When Ca$_2$Cu$_3$ZnP$_4$ (P$\bar{4}$m2) is calculated with r2SCAN (remark: metallic, and in good metals electrons carry most of the heat), the bulk over shear modulus is 2.29, the longitudinal sound speed is 5.61 km/s, the transverse sound speed is 2.95 km/s, the mean sound speed is 3.30 km/s, the Debye temperature is 387 K and the minimum lattice thermal conductivity is 1.0 W/(m K).

We ran r2SCAN+rVV10 on Bi$_2$In$_3$S$_7$ (Cmc2$_1$) (remark: metallic, and in good metals electrons carry most of the heat) and found that its bulk over shear modulus is 3.76, its longitudinal sound speed is 3.83 km/s, its transverse sound speed is 1.70 km/s, its mean sound speed is 1.91 km/s, its Debye temperature is 196 K and its minimum lattice thermal conductivity is 0.48 W/(m K).

We ran r2SCAN on Ba$_3$Pd$_2$Sn$_4$ (C2/m) (remark: metallic, and in good metals electrons carry most of the heat) and found that its bulk over shear modulus is 2.13, its longitudinal sound speed is 3.31 km/s, its transverse sound speed is 1.78 km/s, its mean sound speed is 1.99 km/s, its Debye temperature is 186 K and its minimum lattice thermal conductivity is 0.38 W/(m K).

When Rb2HPO4·2H2O (P21/c) is calculated with r2SCAN, the bulk over shear modulus is 3.36, the longitudinal sound speed is 3.76 km/s, the transverse sound speed is 1.73 km/s, the mean sound speed is 1.95 km/s, the Debye temperature is 252 K and the minimum lattice thermal conductivity is 0.75 W/(m K).

When SrBiVO$_5$ (P$\bar{1}$) is calculated with r2SCAN, the bulk over shear modulus is 1.55, the longitudinal sound speed is 3.71 km/s, the transverse sound speed is 2.18 km/s, the mean sound speed is 2.42 km/s, the Debye temperature is 287 K and the minimum lattice thermal conductivity is 0.71 W/(m K).

We ran r2SCAN on Sc4MgPtCu2 (R-3m) (remark: metallic, and in good metals electrons carry most of the heat) and found that its bulk over shear modulus is 2.46, its longitudinal sound speed is 4.79 km/s, its transverse sound speed is 2.46 km/s, its mean sound speed is 2.76 km/s, its Debye temperature is 310 K and its minimum lattice thermal conductivity is 0.77 W/(m K).

When C$_{18}$H$_{16}$CuNa$_2$O$_{16}$ (P$\bar{1}$) is calculated with r2SCAN+rVV10, the bulk over shear modulus is 2.28, the longitudinal sound speed is 4.79 km/s, the transverse sound speed is 2.52 km/s, the mean sound speed is 2.81 km/s, the Debye temperature is 399 K and the minimum lattice thermal conductivity is 1.2 W/(m K).

We ran r2SCAN on MgNiSn$_2$ (Cmcm) (remark: metallic, and in good metals electrons carry most of the heat) and found that its bulk over shear modulus is 3.84, its longitudinal sound speed is 3.93 km/s, its transverse sound speed is 1.73 km/s, its mean sound speed is 1.95 km/s, its Debye temperature is 215 K and its minimum lattice thermal conductivity is 0.56 W/(m K).